Simulation summary

PBEsol gives AuSiSr [Pmma] a resistivity at 300 K of 20.4 μΩ cm. the study of a defect (r2SCAN+rVV10, against HSE06's band edges) gives Co_Ga in AgGaMg2Te4 [I-42m] a defect's formation energy in mid-gap, under the growth that favours it of 0.68 eV. r2SCAN predicts that B6Ti2W [P6/mmm] has a bulk modulus of 292 GPa. PBEsol gives AuBiSn [P3m1] a lowest optical phonon at the zone centre (negative if imaginary) of 79.94 cm⁻¹.